| Crystal | Space group | System | Method | Height of the lowest empty d state above the conduction band bottom from one-shot GW on top of HSE06 [eV] |
|---|---|---|---|---|
| orthorhombic MnV2O5 | Cmcm, orthorhombic | start: HSE06 | spin-polarised G0W0 from HSE06 | 0.00 |
| monoclinic FeMo3O6 | Pc, monoclinic | start: HSE06 | spin-polarised G0W0 from HSE06 | 0.00 |